First-principles data

* Li2NbSe2 (P-4m2): DFT-LDA cell volume 97.96 Å³, number of atoms in the cell 5
* B1 ZnO: rigid-ion Morse (force field) cell volume (8 atoms) 72.43 Å³
* LuScMn3FeC4 (C2): HSE06 hybrid DFT cell volume (20 atoms) 211.5 Å³
* Zn7Se3Te4 (R3m): HSE06 hybrid DFT cell volume (hexagonal axes) 1111 Å³, number of formula units Z 3
* WTiO4 (Cmmm): PET-MAD-S 1.6 (machine-learned potential) cell volume 129.4 Å³, number of atoms in the cell 12
* delta-WN: DFT (PBEsol) cell volume 20.18 Å³, number of formula units Z 1
* KCdICl2 (Cmcm): r2SCAN+rVV10 cell volume 611.0 Å³, number of formula units Z 4
* PdAuAl2 (P-3m1): r2SCAN meta-GGA cell volume (4 atoms) 69.63 Å³, volume per atom 17.41 Å³
* MgCd2SSe2 (Immm): DFT (PBEsol) cell volume (12 atoms) 249.9 Å³
* BaMn2PAs (I4mm): DFT (PBEsol) cell volume (10 atoms) 185.4 Å³
* Sc2PdAl6 (P-3m1): optB88-vdW cell volume (9 atoms) 160.1 Å³
* InAg (P63/mmc): rev-vdW-DF2 cell volume 93.61 Å³, number of atoms in the cell 4, volume per atom 23.40 Å³
* CsInTe2 (C2/c): revPBE+D3 (remark: it relaxed far from the starting structure) cell volume (64 atoms) 2700 Å³
* Ba2H2O2ClBr (P3m1): r2SCAN meta-GGA cell volume (8 atoms) 183.4 Å³, volume per atom 22.92 Å³
* Cs2TlAs (Amm2): HSE06 hybrid DFT cell volume (Z = 2) 360.1 Å³
* InGaP2 (P3m1): PET-OMat-S (machine-learned potential) cell volume (8 atoms) 189.1 Å³, volume per atom 23.64 Å³